[r2SCAN+U shifted to the HSE06 gap] IrFeTlO6 (space group P312): refractive index at long wavelengths = 3.34, electronic permittivity = 11.1, refractive index at 589 nm = 2.66, birefringence at long wavelengths = 0.191, birefringence at 589 nm = 0.185, onset of direct absorption at 1 per μm = 1.10 eV
[r2SCAN+rVV10 shifted to the HSE06 gap] C6H6KNaO7 (space group P-1): refractive index at long wavelengths = 1.56, electronic permittivity = 2.45, refractive index at 589 nm = 1.58, birefringence at long wavelengths = 0.073, birefringence at 589 nm = 0.077, Abbe number = 64
[r2SCAN+rVV10 shifted to the HSE06 gap] GeHTe (space group P-1): refractive index at long wavelengths = 4.32, electronic permittivity = 18.6, refractive index at 589 nm = 3.31, birefringence at long wavelengths = 2.611, birefringence at 589 nm = 2.022, onset of direct absorption at 1 per μm = 0.64 eV
[r2SCAN shifted to the HSE06 gap] Zr3Cu2Na2S8 (space group C2/m): refractive index at long wavelengths = 2.72, electronic permittivity = 7.37, refractive index at 589 nm = 3.09, birefringence at long wavelengths = 0.381, birefringence at 589 nm = 0.557, onset of direct absorption at 1 per μm = 1.69 eV
[r2SCAN shifted to the HSE06 gap] NbPaK2O6 (space group P4mm): refractive index at long wavelengths = 2.02, electronic permittivity = 4.09, refractive index at 589 nm = 2.08, birefringence at long wavelengths = 0.030, birefringence at 589 nm = 0.039, Abbe number = 26
[r2SCAN shifted to the HSE06 gap] TiPaRbO5 (space group C2/c): refractive index at long wavelengths = 1.88, electronic permittivity = 3.53, refractive index at 589 nm = 1.92, birefringence at long wavelengths = 0.052, birefringence at 589 nm = 0.056, Abbe number = 33
[r2SCAN shifted to the HSE06 gap] SnK2P2O7 (space group P21/c): refractive index at long wavelengths = 1.66, electronic permittivity = 2.77, refractive index at 589 nm = 1.69, birefringence at long wavelengths = 0.025, birefringence at 589 nm = 0.030, Abbe number = 37
[r2SCAN+rVV10 shifted to the HSE06 gap] diantimony trisulfide (space group P21/m): refractive index at long wavelengths = 3.68, electronic permittivity = 13.5, refractive index at 589 nm = 5.22, birefringence at long wavelengths = 1.142, birefringence at 589 nm = 3.222, onset of direct absorption at 1 per μm = 1.55 eV; vs expt.: Sb2S3 (Pnma): electronic permittivity = 9.5 (along c, 320 K, infrared reflectance); Sb2S3 (amorphous): refractive index = 2.943 (at 800 nm, ellipsometry); Sb2S3 (stibnite, Pnma): size of the birefringence = 0.61 (single crystal, at 610 nm, difference of two measured principal indices)
[r2SCAN shifted to the HSE06 gap] InAg2BSe4 (space group I-4): refractive index at long wavelengths = 2.75, electronic permittivity = 7.59, refractive index at 589 nm = 3.12, birefringence at long wavelengths = 0.025, birefringence at 589 nm = 0.054, onset of direct absorption at 1 per μm = 1.74 eV
[r2SCAN shifted to the HSE06 gap] CaPdO5As (space group P-1): refractive index at long wavelengths = 2.76, electronic permittivity = 7.60, refractive index at 589 nm = 2.06, birefringence at long wavelengths = 1.478, birefringence at 589 nm = 0.858, onset of direct absorption at 1 per μm = 1.19 eV
[r2SCAN shifted to the HSE06 gap] BeLuKF6 (space group P21/m): refractive index at long wavelengths = 1.45, electronic permittivity = 2.10, refractive index at 589 nm = 1.45, birefringence at long wavelengths = 0.012, birefringence at 589 nm = 0.012, Abbe number = 130
[r2SCAN+rVV10 shifted to the HSE06 gap] cadmium indium selenide (space group I-42m): refractive index at long wavelengths = 2.60, electronic permittivity = 6.74, refractive index at 589 nm = 2.87, birefringence at long wavelengths = 0.008, birefringence at 589 nm = 0.081, onset of direct absorption at 1 per μm = 1.71 eV
[r2SCAN+rVV10 shifted to the HSE06 gap] KCs3Po2 (space group P-4m2): refractive index at long wavelengths = 1.98, electronic permittivity = 3.92, refractive index at 589 nm = 2.17, birefringence at long wavelengths = 0.001, birefringence at 589 nm = 0.003, onset of direct absorption at 1 per μm = 2.54 eV
[r2SCAN shifted to the HSE06 gap] Mg2TeSe (space group P4/mmm): refractive index at long wavelengths = 2.60, electronic permittivity = 6.77, refractive index at 589 nm = 2.79, birefringence at long wavelengths = 0.003, birefringence at 589 nm = 0.005, onset of direct absorption at 1 per μm = 3.25 eV
[r2SCAN+rVV10 shifted to the HSE06 gap] C13H14BrNO (space group P-1): refractive index at long wavelengths = 1.80, electronic permittivity = 3.24, refractive index at 589 nm = 1.87, birefringence at long wavelengths = 0.450, birefringence at 589 nm = 0.562, Abbe number = 13
[r2SCAN shifted to the HSE06 gap] ZnGdPO (space group R-3m): refractive index at long wavelengths = 2.77, electronic permittivity = 7.65, refractive index at 589 nm = 3.01, birefringence at long wavelengths = 0.040, birefringence at 589 nm = 0.043, onset of direct absorption at 1 per μm = 2.63 eV
[r2SCAN shifted to the HSE06 gap] SnSc3Na3O8 (space group R-3m): refractive index at long wavelengths = 1.82, electronic permittivity = 3.32, refractive index at 589 nm = 1.85, birefringence at long wavelengths = 0.125, birefringence at 589 nm = 0.134, Abbe number = 39
[r2SCAN+U shifted to the HSE06 gap] MgMnGe2O6 (space group C2/c): refractive index at long wavelengths = 1.82, electronic permittivity = 3.31, refractive index at 589 nm = 1.85, birefringence at long wavelengths = 0.032, birefringence at 589 nm = 0.033, Abbe number = 33
[r2SCAN+U+rVV10 shifted to the HSE06 gap] VBiKBr6 (space group P-31c): refractive index at long wavelengths = 1.99, electronic permittivity = 3.94, refractive index at 589 nm = 2.07, birefringence at long wavelengths = 0.068, birefringence at 589 nm = 0.087, Abbe number = 15
[r2SCAN+rVV10 shifted to the HSE06 gap] C8H8CuN4NaO2Se4 (space group P21/c): refractive index at long wavelengths = 2.20, electronic permittivity = 4.83, refractive index at 589 nm = 2.28, birefringence at long wavelengths = 0.682, birefringence at 589 nm = 0.913, onset of direct absorption at 1 per μm = 1.48 eV
[r2SCAN shifted to the HSE06 gap] MgCuP2O7 (space group P-1): refractive index at long wavelengths = 1.65, electronic permittivity = 2.71, refractive index at 589 nm = 1.66, birefringence at long wavelengths = 0.090, birefringence at 589 nm = 0.105, Abbe number = 45
[r2SCAN shifted to the HSE06 gap] FrEuO2 (space group P63/mmc): refractive index at long wavelengths = 1.95, electronic permittivity = 3.82, refractive index at 589 nm = 2.00, birefringence at long wavelengths = 0.107, birefringence at 589 nm = 0.128, Abbe number = 23
[r2SCAN+rVV10 shifted to the HSE06 gap] Li2(NH3)8Te2 (space group P-1): refractive index at long wavelengths = 1.79, electronic permittivity = 3.20, refractive index at 589 nm = 1.86, birefringence at long wavelengths = 0.214, birefringence at 589 nm = 0.265, onset of direct absorption at 1 per μm = 2.49 eV
[r2SCAN shifted to the HSE06 gap] TaCaNa5P4 (space group Cc): refractive index at long wavelengths = 2.52, electronic permittivity = 6.37, refractive index at 589 nm = 2.96, birefringence at long wavelengths = 0.075, birefringence at 589 nm = 0.171, onset of direct absorption at 1 per μm = 2.35 eV
[r2SCAN shifted to the HSE06 gap] CdMg2Cs3F9 (space group P-3m1): refractive index at long wavelengths = 1.55, electronic permittivity = 2.40, refractive index at 589 nm = 1.56, birefringence at long wavelengths = 0.000, birefringence at 589 nm = 0.000, Abbe number = 88
[r2SCAN shifted to the HSE06 gap] MgAl2GeN4 (space group I-42m): refractive index at long wavelengths = 2.06, electronic permittivity = 4.25, refractive index at 589 nm = 2.10, birefringence at long wavelengths = 0.033, birefringence at 589 nm = 0.036, Abbe number = 35
[r2SCAN+rVV10 shifted to the HSE06 gap] letovicite (N3H13S2O8): refractive index at long wavelengths = 1.55, electronic permittivity = 2.39, refractive index at 589 nm = 1.56, birefringence at long wavelengths = 0.035, birefringence at 589 nm = 0.036, Abbe number = 87; vs expt.: refractive index = 1.526 (letovicite, single crystal, at 589 nm, single listed index)
[r2SCAN+rVV10 shifted to the HSE06 gap] C6ON4 (space group P21/c): refractive index at long wavelengths = 1.70, electronic permittivity = 2.88, refractive index at 589 nm = 1.73, birefringence at long wavelengths = 0.116, birefringence at 589 nm = 0.124, Abbe number = 36
[r2SCAN shifted to the HSE06 gap] ScBa2HO3 (space group P4/nmm): refractive index at long wavelengths = 1.95, electronic permittivity = 3.82, refractive index at 589 nm = 2.00, birefringence at long wavelengths = 0.031, birefringence at 589 nm = 0.035, Abbe number = 31
[r2SCAN shifted to the HSE06 gap] ZnBaF6 (space group R-3m): refractive index at long wavelengths = 2.10, electronic permittivity = 4.39, refractive index at 589 nm = 2.87, birefringence at long wavelengths = 0.111, birefringence at 589 nm = 0.328, onset of direct absorption at 1 per μm = 2.01 eV
[r2SCAN+rVV10 shifted to the HSE06 gap] TaS2Br2 (space group P-1): refractive index at long wavelengths = 2.40, electronic permittivity = 5.78, refractive index at 589 nm = 2.54, birefringence at long wavelengths = 0.175, birefringence at 589 nm = 0.234, onset of direct absorption at 1 per μm = 2.62 eV
[r2SCAN+rVV10 shifted to the HSE06 gap] PuRb2Se3 (space group C2/m): refractive index at long wavelengths = 2.46, electronic permittivity = 6.06, refractive index at 589 nm = 2.26, birefringence at long wavelengths = 0.373, birefringence at 589 nm = 0.615, onset of direct absorption at 1 per μm = 1.38 eV